Calculated properties

Formula & Space group & Functional & Remark & Result \\
\hline
Hf2 O1 Se1 & P6$_{3}$/mmc, No. 194 & DFT (PBEsol) & - & conventional cell volume 119.3 Å³; number of formula units Z 2; volume per atom 14.92 Å³ \\
Ni1 Pt1 V6 & Pm$\bar{3}$, No. 200 & SCAN+rVV10 & - & conventional cell volume (Z = 1) 102.8 Å³ \\
MnInGaO4 & R3m & r2SCAN+U+rVV10 & - & conventional cell volume (hexagonal axes) 251.4 Å³; number of atoms in the cell 21 \\
KNi5Ge3 & P4/mmm & DFT (r2SCAN) & - & conventional cell volume (9 atoms) 133.7 Å³ \\
Ni1 W2 & I4/mmm, No. 139 & DFT (PBEsol) & - & conventional cell volume 84.88 Å³; number of atoms in the cell 6; volume per atom 14.15 Å³ \\
Al3 Sc5 & I4/mcm, No. 140 & DFT (r2SCAN) & - & conventional cell volume (32 atoms) 681.3 Å³ \\
NaAl11O17 & P63/mmc & vdW-DF3-opt2 & - & conventional cell volume 621.8 Å³; number of formula units Z 2; volume per atom 10.72 Å³ \\
As1 Pd1 Sc1 & F$\bar{4}$3m, No. 216 & PET-OMAD-S (machine-learned potential) & - & conventional cell volume (12 atoms) 222.4 Å³ \\
Mn2 Pd1 Pt1 & P4/mmm, No. 123 & SevenNet-0 (machine-learned potential) & not the ground state & conventional cell volume 60.83 Å³; number of atoms in the cell 4 \\
Hf1 O8 Sr1 Ta2 & P2/c, No. 13 & hybrid DFT (HSE06) & - & conventional cell volume 313.9 Å³; number of formula units Z 2 \\
Na1 Sb1 Se2 & Fd$\bar{3}$m, No. 227 & DFT (r2SCAN) & - & conventional cell volume 1645 Å³; number of atoms in the cell 64 \\
Hf1 Mo1 O6 V2 & R3, No. 146 & SevenNet-0 (machine-learned potential) & doubtful: it relaxed to a cell whose proportions differ from the given one's by over 8% & conventional cell volume (hexagonal axes, Z = 3) 360.5 Å³ \\